DFT results

formula  symmetry  theory  result
ordered Ga$_{0.5}$Al$_{0.5}$P  R3m, #160  LDA  unit cell volume (hexagonal axes) 238.4 Å³; number of atoms in the cell 12
HfNi$_{6}$Ge$_{6}$  P6/mmm, #191  optB88-vdW  cell volume 179.7 Å³; number of formula units Z 1
FePt$_{8}$Ga$_{2}$  C2/m, #12  r2SCAN  cell volume V (Z = 2) 328.7 Å³; volume per atom 14.94 Å³
LaYTaNbO8  C2  MACE-MPA-0+D3(BJ) (machine-learned potential)  unit cell volume (24 atoms) 316.2 Å³